First-principles data

Within r²SCAN, He migration by the interstitial mechanism in HfO2 [Pca21] (polar orthorhombic, charge 0) is found to have a migration barrier Em in the [0 0 1] direction of 1.42 eV, a (0 1 0) in-plane migration barrier (upper bound) of 1.47 eV and an upper bound for the barrier height of long-range 3-D migration of 1.87 eV.
Within r²SCAN, nitrogen hopping between interstitial positions in hexagonal lanthanum(III) oxide [P-3m1] (triply negative) is found to have a 2D migration barrier in the (0 0 1) plane of 1.14 eV.
Within r²SCAN, tungsten hopping between interstitial positions in rhombohedral yttrium oxide fluoride [R-3m] (doubly positive) (remark: In r2SCAN the search met a form with two or more host atoms on other elements' sites, 3.1 eV under the path's top) is found to have a 2D migration barrier in the (0 0 1) plane of 4.32 eV and an upper bound for the barrier height of long-range 3-D migration of 5.68 eV.
Within RPA+ on r2SCAN's orbitals, ruthenium hopping between interstitial positions in corundum aluminium oxide (doubly positive) (remark: At the highest saddle the closed shell isn't the lowest electronic state; this method missed its lab check) is found to have an activation energy for migration along [0 0 1] of 4.55 eV.
Fluorine hopping between interstitial positions in wurtzite gallium mononitride [P63mc] (singly negative) was studied in r²SCAN, where its migration barrier Em in the [0 0 1] direction equals 2.03 eV and its upper bound for the barrier height of long-range 3-D migration equals 2.16 eV.
Chromium hopping between interstitial positions in zinc-blende aluminium arsenide [F-43m] (singly positive, unpaired electrons: 5) was studied in HSE06, where its migration barrier for 3D percolation equals 0.71 eV.
Gold hopping between interstitial positions in rutile titanium(IV) oxide (triply positive) was studied in RPA+ on r2SCAN's orbitals (remark: The test that the top is a first-order saddle didn't settle; this method missed its lab check), where its activation energy for migration along [0 0 1] equals 0.82 eV.
Lithium hopping between interstitial positions in bulk 2H-molybdenum(IV) sulfide (singly positive) was studied in CCSD(T) embedded in RPA+ (remark: The program warned of gap_may_close; this method missed its lab check), where its migration energy barrier Em within the (0 0 1) plane equals 0.53 eV.
Within HSE06, Ga migration by the vacancy mechanism in BN [F-43m] (zinc-blende, on B's site, paired with a vacancy of B, charge -3) is found to have a migration barrier for 3D percolation of 3.33 eV and a peak energy of the highest guest-atom jump of 0.72 eV.
Within HSE06, vacancy-mediated tin diffusion on the zirconium sublattice in monoclinic zirconium oxide [P21/c] (net charge -4) is found to have a migration barrier Em in the [0 0 1] direction of 2.41 eV and a peak energy of the highest guest-atom jump of 2.41 eV.
Within CCSD(T) embedded in RPA+, B migration by the interstitial mechanism in InP (zinc-blende, charge +1) (remark: The region's orbitals weren't clearly set apart from the rest in both structures, so the two regions may not be alike; The program warned of embedding_orbital_count_uncertain) is found to have a migration energy Em for 3D transport of 0.83 eV.
Within HSE06, silver hopping between interstitial positions in rhombohedral lithium metatantalate [R3c] (doubly positive, unpaired electrons: 1) is found to have a 2D migration barrier in the (0 0 1) plane of 1.61 eV.